Ag1 Ba6 Ca2 La6 O36 W6 [P-1, #2] by r2SCAN+U+rVV10 (remark: the magnetic order is undecided) → highest magnetic moment on any atom 0.44 Bohr magnetons, saturation magnetic polarisation Js 0.01 T, min(E_non-FM) − EFM 0.0 meV per magnetic atom
Ag1 Al1 Cu1 F6 [P-31c, #163] by DFT-r2SCAN → mh (∥ ab) 9.1 m_0, hole effective mass along c 6.5 m_0
Al1 Ni6 Si1 [P4/mmm, #123] by DFT-r2SCAN → width of the hyperbolic region 0.00 eV, interband ε2 averaged over 800–2500 nm 58
Rb2RuI6 [Fm-3m], (111) surface, 12.7 Å film by WC → net spin moment 0.2 μB per atom